- CuAl3As2Se2 (P-4m2), (001) surface, ending in half a plane of Cu over Se: DFT-r2SCAN E_surf 0.32 J/m^2
- Ir3Pt (P4/mmm), (110) surface, 3.8 Å film: DFT-r2SCAN E_surf 2.82 J/m^2